Simulation summary

formula	symmetry	theory	remark	total magnetic moment per formula unit [μB]
tetragonal SmNiSi	I4₁md	HISS	another spin order may be lower	5.13
SrMn2V2O8	I41cd	r2SCAN+U	-	0.00